{"compound": "monoclinic Sc5Sr2O9", "space_group": "C2/m", "method": "DFT (r2SCAN)", "unit cell volume [Å³]": 397.4, "number of atoms in the cell": 32, "volume per atom [Å³]": 12.42}